First-principles data

Within r2SCAN meta-GGA, triclinic Na2S2O8 (sodium persulfate) (P-1, #2) (at 300 K) is found to have a cubic forces at classical thermal displacements percent of harmonic of 14.
Within r2SCAN meta-GGA, hexagonal Pt2Sn3 (0001) (P63/mmc, #194) (top layer Sn, then Pt) is found to have a surface energy of 0.83 J/m².
Within a dielectric-dependent hybrid + SOC, the SrHf0.25Sn0.75O3/La0.5Y0.5ScO3 interface on NdScO3(001) (remark: this method failed a lab check: barrier for electrons) is found to have an electron barrier from the first layer into the second of 1.519 eV.
Holes in monoclinic La2O2(CO3) (lanthanum oxycarbonate) (C2/c, #15) was studied in r2SCAN + SOC, where its highest power factor over relaxation time (300 K) equals 12 ×10¹⁰ W/(m K² s), its highest power factor over relaxation time (600 K) equals 20 ×10¹⁰ W/(m K² s) and its highest power factor over relaxation time (900 K) equals 22 ×10¹⁰ W/(m K² s).